{"formula": "Sr₃P₁₄", "sg": "P2₁/c", "case": "Si substitutional on P (Si(P)), atomic position 4e: 0.38, 0.71, 0.73", "xc": "r²SCAN with HSE06 band edges", "remark": "further charges may be stable", "emission width at 300 K (electron capture at charge 0) [eV]": 0.42}
{"formula": "NaZnPO₄ (sodium zinc orthophosphate)", "sg": "P2₁/c", "case": "Na vacancy defect (Vac(Na))", "xc": "r²SCAN with HSE06 band edges", "remark": "further charges may be stable", "emission width at 300 K (electron capture at charge 0) [eV]": 0.82}
{"formula": "ZrO₂ (zirconium oxide)", "sg": "P4₂/nmc", "case": "Ni substitutional on Zr (Ni(Zr))", "xc": "r²SCAN with HSE06 band edges", "remark": "further charges may be stable", "emission width at 300 K (electron capture at charge -1) [eV]": 0.62}
{"formula": "NaAlSiO4", "sg": "Pca21", "case": "B on Si's site, site 4a at 0.22 0.05 0.37", "xc": "r²SCAN with HSE06 band edges", "remark": "further charges may be stable", "emission width at 300 K (electron capture at charge 0) [eV]": 0.92}
{"formula": "MoO₃ (molybdic oxide)", "sg": "P6₃/m", "case": "W substitutional on Mo (W(Mo))", "xc": "r²SCAN with HSE06 band edges", "remark": "further charges may be stable", "emission width at 300 K (electron capture at charge +1) [eV]": 0.68}
{"formula": "HgCd₂Te₂Se", "sg": "Cmc2₁", "case": "Cd vacancy defect (Vac(Cd))", "xc": "r²SCAN+rVV10 with HSE06 band edges", "remark": "further charges may be stable", "emission width at 300 K (hole capture at charge -1) [eV]": 0.27}
{"formula": "Sb₄(P₂Se₆)₃", "sg": "P2₁/c", "case": "Se vacancy defect (Vac(Se)), atomic position 4e: 0.13, 0.15, 0.06", "xc": "r²SCAN+rVV10 with HSE06 band edges", "emission width at 300 K (electron capture at charge +2) [eV]": 0.54}
{"formula": "α-trisilicon tetranitride", "case": "Ba substitutional on Si (Ba(Si)), 6c position, (x, y, z) = (0.08, 0.51, 0)", "xc": "hybrid DFT (HSE06)", "emission width at 300 K (electron capture at charge -1) [eV]": 0.72}
{"formula": "SnTe₃O₈", "sg": "Ia3̄", "case": "Fe substitutional on Sn (Fe(Sn))", "xc": "r²SCAN with HSE06 band edges", "remark": "further charges may be stable", "emission width at 300 K (electron capture at charge +1) [eV]": 0.66}
{"formula": "BiCuO₂", "sg": "P2₁/m", "case": "Cl substitutional on O (Cl(O)), atomic position 2e: 0.8, 0.25, 0.92", "xc": "r²SCAN+rVV10 with HSE06 band edges", "emission width at 300 K (hole capture at charge -1) [eV]": 0.39}
{"formula": "olivine-type Mg₂GeS₄", "case": "Sb substitutional on Ge (Sb(Ge))", "xc": "r²SCAN with HSE06 band edges", "emission width at 300 K (hole capture at charge 0) [eV]": 0.47}
{"formula": "MgInAlTe₄", "sg": "I4̄", "case": "In vacancy defect (Vac(In))", "xc": "r²SCAN+rVV10 with HSE06 band edges", "remark": "further charges may be stable", "emission width at 300 K (electron capture at charge 0) [eV]": 0.44}